Calculated properties

HSE06 predicts that tetragonal Ce₂CuO₂Se₂ (space group P4₂/nmc, #137) has a calculated band gap of 0.0 eV. r²SCAN gives tetragonal TiIrPtGa (space group I4̄m2, #119) a ⟨ε_2^inter⟩ (800–2500 nm) of 32. r²SCAN gives Pd2Si (space group P-62m) a ΔH_f of -0.7 eV per atom. Measurements on Pd2Si (P-62m) find a formation enthalpy of -240.2 kJ/mol. r²SCAN+DMFT at 600 K gives tetragonal KCo₄O₈ (space group I4/m, #87) (double counting: following, bands: r2scan, kelvin: 600) a spectral weight on magnetic ions normalised to the total at the poorer edge of the DMFT energy gap, assigned 0 if there is no gap or a broad band sets it of 0.00 %.